## SrBrCl [Pnma]
r²SCAN+rVV10 results
cell volume (12 atoms): 349.9 Å³

## HfTi₂N₃ [I4/mmm]
optB88-vdW results
cell volume (12 atoms): 125.1 Å³
volume per atom: 10.42 Å³

## LaMg₁₆Al₁₂ [I4̄3m]
r2SCAN meta-GGA results
cell volume (Z = 2): 1168 Å³

## HfMo₂ [Fd3̄m]
B3LYP results
cell volume (24 atoms): 438.7 Å³

## CaCuP [P6₃/mmc]
r²SCANh results
cell volume: 110.1 Å³
number of atoms in the cell: 6

## MgCd2S2Se [Imm2]
DFT (PBEsol) results
cell volume (Z = 2): 301.0 Å³

## Ga₃As₂Sb [Cm]
r2SCAN meta-GGA results
cell volume: 592.3 Å³
number of formula units Z: 4
volume per atom: 24.68 Å³

## NiAu2Zn [P4/mmm]
rMS-RPBEl results
cell volume (4 atoms): 58.06 Å³

## Ag₄SiGeTe₆ [Cm]
HSE06 hybrid DFT results
cell volume: 746.5 Å³
number of formula units Z: 2

## Sr2HoNbO6 [P21/c]
r2SCAN meta-GGA results
cell volume: 280.0 Å³
number of atoms in the cell: 20

## LaPtPdAu [Pmmm]
DFT (PBEsol) results
cell volume (4 atoms): 75.22 Å³

## C₃Br₅AuClN [P2₁/m]
r²SCAN+D3(BJ) results
remark: doubtful: the cell's symmetry or starting geometry may have kept it from a lower structure
cell volume (22 atoms): 547.5 Å³

## Ag2CdSiO4 [I-42m]
r2SCAN meta-GGA results
cell volume: 226.1 Å³
number of atoms in the cell: 16

## B5N3As2 [Imm2]
DFT (PBEsol) results
cell volume (20 atoms): 171.2 Å³
volume per atom: 8.562 Å³

## Sr₄FeIrO₈ [Cmmm]
r2SCAN meta-GGA results
cell volume: 385.8 Å³
number of formula units Z: 2
volume per atom: 13.78 Å³

## LaMg₄Rh₂ [P4₂/mnm]
r2SCAN meta-GGA results
cell volume (14 atoms): 286.0 Å³